Calculated properties

Ba3B2N4 (P212121) by r2SCAN => n (E ∥ a) 2.021, refractive index for light polarized along the b axis 2.128, n (E ∥ c) 1.994